Compound; Space group; System; Theory; Transition level above valence band (+2/0) [eV]; Transition level below conduction band (+2/0) [eV]
ScAsS3; Pnma; interstitial S; HSE06; 0.77; 0.82